crystal & space group & functional & interband part of Im ε(ω) at a photon energy of 3 eV & interband part of Im ε(ω) at a photon energy of 5 eV \\
\hline
tetragonal W$_{10}$GeSi$_{5}$ & I422 & r2SCAN & 21 & 13 \\